Calculated properties

With GFN1-xTB (tight binding), we obtain for SnSiGe2 in P3m1 a cell volume V of 306.1 Å³ and a number of formula units Z of 3.